{"compound": "Ca₃GaN₃", "space_group": "P6₃/m, #176", "method": "r2SCAN meta-GGA", "K/G": 1.54, "longitudinal elastic wave velocity (vl) [km s⁻¹]": 6.89, "transverse sound velocity [km s⁻¹]": 4.07, "average speed of sound [km s⁻¹]": 4.51, "Debye characteristic temperature [K]": 533, "minimum lattice thermal conductivity [W/m-K]": 1.3}
{"compound": "TiNbTe4", "space_group": "P2/m", "method": "r2SCAN+rVV10", "remark": "metallic, and in good metals electrons carry most of the heat", "K/G": 1.76, "longitudinal elastic wave velocity (vl) [km s⁻¹]": 2.93, "transverse sound velocity [km s⁻¹]": 1.67, "average speed of sound [km s⁻¹]": 1.85, "Debye characteristic temperature [K]": 182, "minimum lattice thermal conductivity [W/m-K]": 0.38}
{"compound": "Zr2Pd2Ag", "space_group": "P4/mbm", "method": "r2SCAN meta-GGA", "remark": "metallic, and in good metals electrons carry most of the heat", "K/G": 3.08, "longitudinal elastic wave velocity (vl) [km s⁻¹]": 4.72, "transverse sound velocity [km s⁻¹]": 2.24, "average speed of sound [km s⁻¹]": 2.52, "Debye characteristic temperature [K]": 283, "minimum lattice thermal conductivity [W/m-K]": 0.72}
{"compound": "MgRuRhSb", "space_group": "F4̄3m, #216", "method": "r2SCAN meta-GGA", "remark": "metallic, and in good metals electrons carry most of the heat", "K/G": 2.07, "longitudinal elastic wave velocity (vl) [km s⁻¹]": 5.53, "transverse sound velocity [km s⁻¹]": 3.00, "average speed of sound [km s⁻¹]": 3.35, "Debye characteristic temperature [K]": 400, "minimum lattice thermal conductivity [W/m-K]": 1.0}
{"compound": "Mn4AlGe", "space_group": "Pmc21", "method": "r2SCAN meta-GGA", "remark": "metallic, and in good metals electrons carry most of the heat", "K/G": 1.33, "longitudinal elastic wave velocity (vl) [km s⁻¹]": 5.10, "transverse sound velocity [km s⁻¹]": 3.12, "average speed of sound [km s⁻¹]": 3.45, "Debye characteristic temperature [K]": 424, "minimum lattice thermal conductivity [W/m-K]": 1.1}
{"compound": "HfGe(BO₃)₂", "space_group": "R3̄, #148", "method": "r2SCAN meta-GGA", "K/G": 2.31, "longitudinal elastic wave velocity (vl) [km s⁻¹]": 6.09, "transverse sound velocity [km s⁻¹]": 3.19, "average speed of sound [km s⁻¹]": 3.57, "Debye characteristic temperature [K]": 476, "minimum lattice thermal conductivity [W/m-K]": 1.4}
{"compound": "La3Ag2Zn", "space_group": "P4/mmm", "method": "r2SCAN meta-GGA", "remark": "metallic, and in good metals electrons carry most of the heat", "K/G": 2.52, "longitudinal elastic wave velocity (vl) [km s⁻¹]": 3.38, "transverse sound velocity [km s⁻¹]": 1.72, "average speed of sound [km s⁻¹]": 1.93, "Debye characteristic temperature [K]": 191, "minimum lattice thermal conductivity [W/m-K]": 0.42}
{"compound": "Sm3TaO7", "space_group": "Cmcm", "method": "r2SCAN meta-GGA", "K/G": 1.84, "longitudinal elastic wave velocity (vl) [km s⁻¹]": 6.02, "transverse sound velocity [km s⁻¹]": 3.38, "average speed of sound [km s⁻¹]": 3.76, "Debye characteristic temperature [K]": 464, "minimum lattice thermal conductivity [W/m-K]": 1.2}
{"compound": "In₂TeO₆", "space_group": "P321, #150", "method": "r2SCAN meta-GGA", "K/G": 2.43, "longitudinal elastic wave velocity (vl) [km s⁻¹]": 6.16, "transverse sound velocity [km s⁻¹]": 3.18, "average speed of sound [km s⁻¹]": 3.56, "Debye characteristic temperature [K]": 458, "minimum lattice thermal conductivity [W/m-K]": 1.3}
{"compound": "TiVWCr", "space_group": "F-43m", "method": "r2SCAN meta-GGA", "remark": "metallic, and in good metals electrons carry most of the heat", "K/G": 2.57, "longitudinal elastic wave velocity (vl) [km s⁻¹]": 5.38, "transverse sound velocity [km s⁻¹]": 2.73, "average speed of sound [km s⁻¹]": 3.05, "Debye characteristic temperature [K]": 375, "minimum lattice thermal conductivity [W/m-K]": 1.0}
{"compound": "Y2CuZn3", "space_group": "Pmm2", "method": "r2SCAN meta-GGA", "remark": "metallic, and in good metals electrons carry most of the heat", "K/G": 2.28, "longitudinal elastic wave velocity (vl) [km s⁻¹]": 4.41, "transverse sound velocity [km s⁻¹]": 2.32, "average speed of sound [km s⁻¹]": 2.60, "Debye characteristic temperature [K]": 287, "minimum lattice thermal conductivity [W/m-K]": 0.69}
{"compound": "Bi3In3Se8", "space_group": "R-3m", "method": "r2SCAN+rVV10", "remark": "metallic, and in good metals electrons carry most of the heat", "K/G": 5.96, "longitudinal elastic wave velocity (vl) [km s⁻¹]": 3.17, "transverse sound velocity [km s⁻¹]": 1.17, "average speed of sound [km s⁻¹]": 1.33, "Debye characteristic temperature [K]": 128, "minimum lattice thermal conductivity [W/m-K]": 0.32}
{"compound": "BaCu4P2", "space_group": "R-3m", "method": "r2SCAN meta-GGA", "remark": "metallic, and in good metals electrons carry most of the heat", "K/G": 3.55, "longitudinal elastic wave velocity (vl) [km s⁻¹]": 4.46, "transverse sound velocity [km s⁻¹]": 2.02, "average speed of sound [km s⁻¹]": 2.28, "Debye characteristic temperature [K]": 266, "minimum lattice thermal conductivity [W/m-K]": 0.73}
{"compound": "Nb2O2F3", "space_group": "C2/c", "method": "r2SCAN meta-GGA", "K/G": 1.95, "longitudinal elastic wave velocity (vl) [km s⁻¹]": 5.96, "transverse sound velocity [km s⁻¹]": 3.29, "average speed of sound [km s⁻¹]": 3.67, "Debye characteristic temperature [K]": 465, "minimum lattice thermal conductivity [W/m-K]": 1.3}
{"compound": "ScNbCo₄", "space_group": "F4̄3m, #216", "method": "r2SCAN meta-GGA", "remark": "metallic, and in good metals electrons carry most of the heat", "K/G": 2.49, "longitudinal elastic wave velocity (vl) [km s⁻¹]": 5.79, "transverse sound velocity [km s⁻¹]": 2.96, "average speed of sound [km s⁻¹]": 3.32, "Debye characteristic temperature [K]": 418, "minimum lattice thermal conductivity [W/m-K]": 1.2}
{"compound": "CaCuAu₄Zn₂", "space_group": "R3̄m, #166", "method": "r2SCAN meta-GGA", "remark": "metallic, and in good metals electrons carry most of the heat", "K/G": 3.60, "longitudinal elastic wave velocity (vl) [km s⁻¹]": 3.10, "transverse sound velocity [km s⁻¹]": 1.40, "average speed of sound [km s⁻¹]": 1.58, "Debye characteristic temperature [K]": 179, "minimum lattice thermal conductivity [W/m-K]": 0.48}
{"compound": "Gd₃MnGaS₇", "space_group": "P6₃, #173", "method": "r2SCAN meta-GGA", "K/G": 1.71, "longitudinal elastic wave velocity (vl) [km s⁻¹]": 4.54, "transverse sound velocity [km s⁻¹]": 2.60, "average speed of sound [km s⁻¹]": 2.89, "Debye characteristic temperature [K]": 311, "minimum lattice thermal conductivity [W/m-K]": 0.71}
{"compound": "C₆H₂₂N₄O₁₆P₄Zn₄", "space_group": "P1̄, #2", "method": "r2SCAN+rVV10", "K/G": 2.16, "longitudinal elastic wave velocity (vl) [km s⁻¹]": 5.25, "transverse sound velocity [km s⁻¹]": 2.81, "average speed of sound [km s⁻¹]": 3.14, "Debye characteristic temperature [K]": 457, "minimum lattice thermal conductivity [W/m-K]": 1.4}
{"compound": "Ho2Al3Ge4", "space_group": "Cmce", "method": "r2SCAN meta-GGA", "remark": "metallic, and in good metals electrons carry most of the heat", "K/G": 2.00, "longitudinal elastic wave velocity (vl) [km s⁻¹]": 4.52, "transverse sound velocity [km s⁻¹]": 2.47, "average speed of sound [km s⁻¹]": 2.76, "Debye characteristic temperature [K]": 308, "minimum lattice thermal conductivity [W/m-K]": 0.74}
{"compound": "(O₂)Zn₂F₅", "space_group": "Cmmm, #65", "method": "r2SCAN meta-GGA", "K/G": 3.18, "longitudinal elastic wave velocity (vl) [km s⁻¹]": 5.42, "transverse sound velocity [km s⁻¹]": 2.55, "average speed of sound [km s⁻¹]": 2.87, "Debye characteristic temperature [K]": 379, "minimum lattice thermal conductivity [W/m-K]": 1.2}
{"compound": "MgPtBi", "space_group": "F-43m", "method": "r2SCAN meta-GGA", "remark": "metallic, and in good metals electrons carry most of the heat", "K/G": 2.80, "longitudinal elastic wave velocity (vl) [km s⁻¹]": 3.59, "transverse sound velocity [km s⁻¹]": 1.77, "average speed of sound [km s⁻¹]": 1.99, "Debye characteristic temperature [K]": 209, "minimum lattice thermal conductivity [W/m-K]": 0.50}
{"compound": "TaNi₃", "space_group": "Pmmn, #59", "method": "r2SCAN meta-GGA", "remark": "metallic, and in good metals electrons carry most of the heat", "K/G": 2.70, "longitudinal elastic wave velocity (vl) [km s⁻¹]": 5.43, "transverse sound velocity [km s⁻¹]": 2.70, "average speed of sound [km s⁻¹]": 3.03, "Debye characteristic temperature [K]": 395, "minimum lattice thermal conductivity [W/m-K]": 1.2}
{"compound": "Fe₇Al₄Ge₆", "space_group": "Im3̄m, #229", "method": "r2SCAN meta-GGA", "remark": "metallic, and in good metals electrons carry most of the heat", "K/G": 1.84, "longitudinal elastic wave velocity (vl) [km s⁻¹]": 5.90, "transverse sound velocity [km s⁻¹]": 3.31, "average speed of sound [km s⁻¹]": 3.69, "Debye characteristic temperature [K]": 462, "minimum lattice thermal conductivity [W/m-K]": 1.2}
{"compound": "NpPS₄", "space_group": "I4₁/acd, #142", "method": "r2SCAN meta-GGA", "K/G": 1.95, "longitudinal elastic wave velocity (vl) [km s⁻¹]": 3.81, "transverse sound velocity [km s⁻¹]": 2.10, "average speed of sound [km s⁻¹]": 2.34, "Debye characteristic temperature [K]": 241, "minimum lattice thermal conductivity [W/m-K]": 0.53}
{"compound": "Ni₃Cu", "space_group": "C2/m, #12", "method": "r2SCAN meta-GGA", "remark": "metallic, and in good metals electrons carry most of the heat", "K/G": 2.28, "longitudinal elastic wave velocity (vl) [km s⁻¹]": 5.90, "transverse sound velocity [km s⁻¹]": 3.10, "average speed of sound [km s⁻¹]": 3.47, "Debye characteristic temperature [K]": 468, "minimum lattice thermal conductivity [W/m-K]": 1.4}
{"compound": "NiSn", "space_group": "Pbam, #55", "method": "r2SCAN meta-GGA", "remark": "metallic, and in good metals electrons carry most of the heat", "K/G": 2.15, "longitudinal elastic wave velocity (vl) [km s⁻¹]": 4.83, "transverse sound velocity [km s⁻¹]": 2.59, "average speed of sound [km s⁻¹]": 2.89, "Debye characteristic temperature [K]": 339, "minimum lattice thermal conductivity [W/m-K]": 0.86}
{"compound": "Y₆C₂Se₂S", "space_group": "C2/m, #12", "method": "r2SCAN meta-GGA", "remark": "metallic, and in good metals electrons carry most of the heat", "K/G": 1.46, "longitudinal elastic wave velocity (vl) [km s⁻¹]": 5.69, "transverse sound velocity [km s⁻¹]": 3.41, "average speed of sound [km s⁻¹]": 3.77, "Debye characteristic temperature [K]": 400, "minimum lattice thermal conductivity [W/m-K]": 0.88}
{"compound": "LiSr2(CN2)I3", "space_group": "Fd-3m", "method": "r2SCAN meta-GGA", "K/G": 2.24, "longitudinal elastic wave velocity (vl) [km s⁻¹]": 3.63, "transverse sound velocity [km s⁻¹]": 1.92, "average speed of sound [km s⁻¹]": 2.15, "Debye characteristic temperature [K]": 218, "minimum lattice thermal conductivity [W/m-K]": 0.49}
{"compound": "AgInGe2O6", "space_group": "C2/c", "method": "r2SCAN meta-GGA", "K/G": 2.73, "longitudinal elastic wave velocity (vl) [km s⁻¹]": 5.00, "transverse sound velocity [km s⁻¹]": 2.48, "average speed of sound [km s⁻¹]": 2.78, "Debye characteristic temperature [K]": 352, "minimum lattice thermal conductivity [W/m-K]": 1.0}
{"compound": "Sr₃Ir₂As₄", "space_group": "C2/m, #12", "method": "r2SCAN meta-GGA", "remark": "metallic, and in good metals electrons carry most of the heat", "K/G": 1.79, "longitudinal elastic wave velocity (vl) [km s⁻¹]": 3.44, "transverse sound velocity [km s⁻¹]": 1.94, "average speed of sound [km s⁻¹]": 2.16, "Debye characteristic temperature [K]": 224, "minimum lattice thermal conductivity [W/m-K]": 0.49}
{"compound": "LiMgInMo₃O₁₂", "space_group": "P1̄, #2", "method": "r2SCAN meta-GGA", "K/G": 2.23, "longitudinal elastic wave velocity (vl) [km s⁻¹]": 5.18, "transverse sound velocity [km s⁻¹]": 2.75, "average speed of sound [km s⁻¹]": 3.07, "Debye characteristic temperature [K]": 372, "minimum lattice thermal conductivity [W/m-K]": 0.99}
{"compound": "(NH₄)₂Cu₂P₆O₁₈·8H₂O", "space_group": "P1̄, #2", "method": "r2SCAN+rVV10", "K/G": 2.37, "longitudinal elastic wave velocity (vl) [km s⁻¹]": 4.94, "transverse sound velocity [km s⁻¹]": 2.57, "average speed of sound [km s⁻¹]": 2.88, "Debye characteristic temperature [K]": 411, "minimum lattice thermal conductivity [W/m-K]": 1.3}